First-principles data

* InBAl$_6$N$_8$ (#156): PBEsol conventional cell volume (Z = 1) 167.9 Å³, volume per atom 10.49 Å³
* V$_2$Ag$_6$O$_7$ (#148): r²SCAN conventional cell volume (hexagonal axes) 693.5 Å³, number of atoms in the cell 45
* AuKS (#63): r2SCAN+rVV10 conventional cell volume 315.2 Å³, number of atoms in the cell 12, volume per atom 26.27 Å³
* MnGa2SnO6 (P-6m2): PBEsol conventional cell volume 114.2 Å³, number of formula units Z 1, volume per atom 11.42 Å³
* NaCa6TiSi4O16(O2) (P-1): r²SCAN conventional cell volume (Z = 1) 394.8 Å³
* Mo$_5$V$_4$Al (#123): PET-OMAD-S (machine-learned potential) conventional cell volume (10 atoms) 142.0 Å³, volume per atom 14.20 Å³
* InK$_4$I$_3$Br$_2$ (#12): r²SCAN conventional cell volume (20 atoms) 821.4 Å³
* Al$_3$AgNa$_2$Se$_6$ (#15): r²SCAN conventional cell volume 2381 Å³, number of atoms in the cell 96